Compound  Space group  System  Method  Remark  Result
Ba6Au3Ge  P21/m, no. 11  -  r²SCAN  -  ΔE_hull 62 meV per atom; cohesion energy 3.25 eV/atom; electronic density of states at the Fermi level N(E_F) 0.66 per eV per atom; γ_band 15.7 mJ/(mol K²); volumetric mass density 6.00 g/cm3; formation energy E_f calculated with spin–orbit coupling (SOC) -0.611 eV/atom
amorphous Ge26Se61S13  -  -  r2SCAN+rVV10  a learned potential made the glass  phonon entropy S_ph (T = 300 K) 4.65 k_B per atom; zero-point vibrational energy (ZPVE) 30.9 meV per atom
YNb2O6  C2/m, no. 12  (010) face, film thickness 3.8 Å  PBEsol+DMFT  -  electronic specific-heat coefficient γ 10.368 mJ/(mol K²)
Ag2GaSn  P4/mmm, no. 123  -  r²SCAN  -  ΔE_hull 143 meV per atom; cohesion energy 2.83 eV/atom; electronic density of states at the Fermi level N(E_F) 0.30 per eV per atom; γ_band 2.80 mJ/(mol K²); volumetric mass density 8.67 g/cm3; formation energy E_f calculated with spin–orbit coupling (SOC) 0.137 eV/atom